Crystal, Symmetry, Functional, Result
Ti4Pd4Zn, "I4/mmm, #139", r2SCAN meta-GGA, bare conduction-electron plasma energy E_p 2.67 eV; minimum unscreened plasma energy over polarizations 2.46 eV; lowest-energy plasmon 11.07 eV; solar absorptance α_s (opaque) 42 %; T_vis of a 10 nm film 20 %; bandwidth of hyperbolic dispersion 0.00 eV
Y2Zn7In, "P-4m2, #115", r2SCAN meta-GGA, bare conduction-electron plasma energy E_p 5.81 eV; minimum unscreened plasma energy over polarizations 5.41 eV; lowest-energy plasmon 12.79 eV; −ε′/ε″ (633 nm) 0.20; solar absorptance α_s (opaque) 36 %; T_vis of a 10 nm film 34 %